Computed values

self-consistent phonons (a learned potential corrected by r2SCAN, on DFT's structure as the potential relaxed it when warm) predicts that MgHgO2 [R-3m] (temperature: 300) has a vibrational free energy at 300 K by SCPH in a potential corrected to r2SCAN of 25.4 meV per atom, a vibrational entropy at 300 K by SCPH in a potential corrected to r2SCAN of 90.4 J/(mol K), a temperature from which it is stable by SCPH in a potential corrected to r2SCAN of 0.0 K and an anharmonicity σ, without zero-point motion, at 300 K by SCPH in a potential corrected to r2SCAN of 0.20. self-consistent phonons (a learned potential corrected by r2SCAN+rVV10, on DFT's structure as the potential relaxed it when warm) gives MgHgSi2As4 [I-4] (temperature: 300) a vibrational free energy at 300 K by SCPH in a potential corrected to r2SCAN of -14.4 meV per atom, a vibrational entropy at 300 K by SCPH in a potential corrected to r2SCAN of 257.6 J/(mol K), a temperature from which it is stable by SCPH in a potential corrected to r2SCAN of 0.0 K and an anharmonicity σ, without zero-point motion, at 300 K by SCPH in a potential corrected to r2SCAN of 0.21.